First-principles data

HSE06 predicts that NaAsSe3 [C2/m, #12] has a unit-cell volume of 564.5 Å³, a number of formula units Z of 4 and a volume per atom of 28.23 Å³.